compound; space group; system; observed; functional; remark; result
hexagonal AlSe; P63/mmc; -; -; r2SCAN+SOC; -; number density of carriers of each sign without doping at 900 K 1.8e+16 cm⁻³
cubic Cr6IrRh; Pm-3; +1% biaxial strain in the (001) plane; -; DFT-r2SCAN; doubtful; strain-induced change in total energy 3.704 meV atom⁻¹
rhombohedral ordered Ga0.5Al0.5BO3; R-3; at 600 K; -; DFT-r2SCAN; -; "κ_L along a in a single 100 nm grain 8.3 W/(m·K); lattice thermal conductivity κ_L of an individual 100 nm crystallite along the b axis 8.3 W/(m·K); phonon thermal conductivity in the c direction inside one 100 nm grain 6.3 W/(m·K)"
triclinic CuN2O6; P-1; -; CuN2O6 (phase not stated): formation enthalpy -302.9 kJ/mol (298 K); r2SCAN+U+rVV10; -; ΔE_f -0.43 eV per atom